Cr2SnSi3 (C2) | PBEsol | average distance between Si and its 10 nearest neighbours 2.618 Å | average distance between Sn and its 10 nearest neighbours 2.631 Å